Computed values

| compound | space group | functional | remark | energy of mixing ΔE_mix (reference states: SrCl2 and BaCl2, both in space group Fm-3m) [meV/atom] |
|---|---|---|---|---|
| cubic ordered Ba0.75Sr0.25Cl2 | Pm-3m | revTPSS | doubtful: it includes the strain energy of another functional's geometry | 5.065 |